r2SCAN meta-GGA run on TiPa₂Na₃Se₆ (C2/m, monoclinic) finished: E_hull = 38 meV per atom, E_coh = 4.49 eV/atom, N(EF) = 0.36 per eV per atom, unrenormalized Sommerfeld coefficient γ0 = 10.1 mJ/(mol K²), density = 5.90 g cm⁻³, E_form (SOC) = -1.501 eV/atom
r2SCAN meta-GGA run on PbSc₄C₂S (P6̄m2, hexagonal) finished: E_hull = 0.0 meV per atom, E_coh = 5.79 eV/atom, N(EF) = 0.19 per eV per atom, unrenormalized Sommerfeld coefficient γ0 = 3.60 mJ/(mol K²), density = 5.38 g cm⁻³, E_form (SOC) = -1.153 eV/atom
r2SCAN meta-GGA run on CrPd6Au3 (P21/m) finished: E_hull = 37 meV per atom, E_coh = 3.93 eV/atom, N(EF) = 0.88 per eV per atom, unrenormalized Sommerfeld coefficient γ0 = 20.8 mJ/(mol K²), density = 13.56 g cm⁻³, E_form (SOC) = -0.100 eV/atom
r2SCAN meta-GGA run on Cu₄Hf₃ (I4/mmm, tetragonal) finished: E_hull = 38 meV per atom, E_coh = 5.10 eV/atom, N(EF) = 0.37 per eV per atom, unrenormalized Sommerfeld coefficient γ0 = 6.16 mJ/(mol K²), density = 11.77 g cm⁻³, E_form (SOC) = -0.152 eV/atom
r2SCAN meta-GGA run on In₅Zn₃Sr₂ (P4̄m2, tetragonal) finished: E_hull = 52 meV per atom, E_coh = 2.37 eV/atom, N(EF) = 0.31 per eV per atom, unrenormalized Sommerfeld coefficient γ0 = 7.4 mJ/(mol K²), density = 6.26 g cm⁻³
r²SCAN+rVV10 run on BiInMg₂ (P4/mmm, tetragonal) finished: E_hull = 119 meV per atom, E_coh = 2.32 eV/atom, N(EF) = 0.32 per eV per atom, unrenormalized Sommerfeld coefficient γ0 = 3.00 mJ/(mol K²), density = 6.28 g cm⁻³, E_form (SOC) = -0.098 eV/atom
r2SCAN meta-GGA run on NaZrS2 (R-3m) finished: E_hull = 9 meV per atom, E_coh = 4.91 eV/atom, N(EF) = 0.37 per eV per atom, unrenormalized Sommerfeld coefficient γ0 = 3.52 mJ/(mol K²), density = 3.74 g cm⁻³
r2SCAN meta-GGA run on Zn₅FeZr₆ (Immm, orthorhombic) finished: E_hull = 35 meV per atom, E_coh = 4.11 eV/atom, N(EF) = 0.62 per eV per atom, unrenormalized Sommerfeld coefficient γ0 = 17.4 mJ/(mol K²), density = 7.11 g cm⁻³
r2SCAN meta-GGA run on Ga₂Sc₂Y (P4/mbm, tetragonal) finished: E_hull = 120 meV per atom, E_coh = 4.11 eV/atom, N(EF) = 0.43 per eV per atom, unrenormalized Sommerfeld coefficient γ0 = 5.00 mJ/(mol K²), density = 4.80 g cm⁻³
r2SCAN meta-GGA run on Zn₂SrSi₂ (I4/mmm, tetragonal) finished: E_hull = 0.0 meV per atom, E_coh = 3.18 eV/atom, N(EF) = 0.16 per eV per atom, unrenormalized Sommerfeld coefficient γ0 = 1.85 mJ/(mol K²), density = 4.80 g cm⁻³
r2SCAN meta-GGA run on InAg₂Ca₃ (Cmmm, orthorhombic) finished: E_hull = 20 meV per atom, E_coh = 2.78 eV/atom, N(EF) = 0.49 per eV per atom, unrenormalized Sommerfeld coefficient γ0 = 6.84 mJ/(mol K²), density = 4.78 g cm⁻³
r²SCAN+rVV10 run on TiNbSe4 (P2/m) finished: E_hull = 37 meV per atom, E_coh = 4.87 eV/atom, N(EF) = 0.41 per eV per atom, unrenormalized Sommerfeld coefficient γ0 = 5.82 mJ/(mol K²), density = 5.58 g cm⁻³